First-principles data

Formula, Method, Lattice constant a [Å], lab value
zinc-blende MnS, r²SCAN0, 5.626, "a = 5.6 Å (zincblende, 298 K, red form)"